Calculated properties

With r2SCAN+U+rVV10 and HSE06, we obtain for Al2Cl8V (space group C2/c) a wavenumber of the highest-lying longitudinal polar phonon of 575 cm⁻¹.
Calculations on GaN4PZn2 (space group I-4) with r²SCAN yield a wavenumber of the highest-lying longitudinal polar phonon of 971 cm⁻¹.
Calculations on NbP2S8 (space group P-4n2) with r²SCAN yield a wavenumber of the highest-lying longitudinal polar phonon of 655 cm⁻¹.
Calculations on Ag2BGaO4 (space group I-4) with r²SCAN yield a wavenumber of the highest-lying longitudinal polar phonon of 954 cm⁻¹.
With r²SCAN, we obtain for K4PbO4 (space group P-1) a wavenumber of the highest-lying longitudinal polar phonon of 582 cm⁻¹.
Calculations on BaF8In2 (space group C2/m) with r²SCAN yield a wavenumber of the highest-lying longitudinal polar phonon of 487 cm⁻¹.
With r2SCAN and HSE06, we obtain for alpha-AgSO4 (space group C2/c) a wavenumber of the highest-lying longitudinal polar phonon of 1184 cm⁻¹.
Calculations on Cu3S3Sb (space group P2_12_12_1) with r²SCAN yield a wavenumber of the highest-lying longitudinal polar phonon of 349 cm⁻¹.
Calculations on KYW2O8 (space group C2/c) with r²SCAN yield a wavenumber of the highest-lying longitudinal polar phonon of 945 cm⁻¹.
Calculations on half-Heusler RhSnTa with r²SCAN yield a wavenumber of the highest-lying longitudinal polar phonon of 260 cm⁻¹.
Calculations on Al2SnO5 (space group Cmcm) with r²SCAN yield a wavenumber of the highest-lying longitudinal polar phonon of 917 cm⁻¹.
Calculations on RbGd2CuS4 (space group Cmcm) with r2SCAN and PBEsol yield a wavenumber of the highest-lying longitudinal polar phonon of 325 cm⁻¹.